Compound  Space group  Method  Isochoric heat capacity (50 K) [J/(mol K)]  Isochoric heat capacity (100 K) [J/(mol K)]  Isochoric heat capacity (200 K) [J/(mol K)]  Isochoric heat capacity (298 K) [J/(mol K)]  Isochoric heat capacity (600 K) [J/(mol K)]  Isochoric heat capacity (1000 K) [J/(mol K)]
ScAlTeO6  P-31c  r2SCAN  10.8  44.1  111.6  154.8  202.5  216.0